Computed values

## ZnSbS<sub>3</sub> in C2/m
sX-LDA results
theoretical energy band gap: 0.54 eV